DFT results

| compound | symmetry | method | result |
|---|---|---|---|
| AsN3S12Cl4 | Cm | r2SCAN+D4 | unit cell volume (40 atoms) 1087 Å³; volume per atom 27.18 Å³ |
| naphthalene (C$_{10}$H$_8$) | - | r2SCAN+D3(BJ)-ATM | cell volume V 335.0 Å³; number of atoms in the cell 36 |